Q: What does Boltzmann equation in r2SCAN give for monoclinic In16O17 in Cm (temperature: 300)?
A: The r2SCAN Boltzmann-equation mean phonon linewidth relative to frequency at 300 K is 7.93 % and the proportion of κL due to wave-like phonon tunnelling at 300 K (Boltzmann equation, r2SCAN) is 30.64 %.